Calculated properties

Calculations on AuCuSn₈(100) (space group C222) (13.3 Å thin film) with PBE (remark: doubtful) yield a density of states within about 0.2 eV of the Fermi level of 0.470 states/eV per atom.

Calculations on fcc copper with r²SCAN yield a resistivity at 300 K of 1.7 μΩ cm. Experiment gives it a resistivity of 1.68 μΩ cm (bulk).

Calculations on diphosphorus trisulfide (P₂S₃) (space group C2) with r²SCAN+D4 yield a volume of 23.4 Å³/atom.

With PBEsol, we obtain for Li₂ZnGa (space group F-43m) (wavelength: 555, thickness: 10) a redness a* of 45, a yellowness b* of -23, a chroma C* of 50, a share of sunlight that a flat surface absorbs of 29 %, a transmittance of daylight through a film 10 nm thick of 75 % and a width of the hyperbolic range of photon energy of 0.00 eV.